Calculated properties

r2SCAN+U predicts that AgCr3O9 (space group C2221) has a calculated whole band gap of the insulating spin of 1.67 eV. DFT-r2SCAN gives CoMn2FeN4 (space group I-4, no. 82) a calculated whole band gap of the insulating spin of 0.33 eV.